Simulation summary

- Sn3Sr5 (I4/mcm, tetragonal), CB electrons: HSE06 with spin–orbit coupling 900 K Seebeck coefficient when doped to 1e+18 carriers per cubic centimeter -69 μV K⁻¹, 900 K Seebeck coefficient when doped to 1e+19 carriers per cubic centimeter -70 μV K⁻¹, 900 K Seebeck coefficient when doped to 1e+20 carriers per cubic centimeter -79 μV K⁻¹, 900 K Seebeck coefficient when doped to 1e+21 carriers per cubic centimeter -66 μV K⁻¹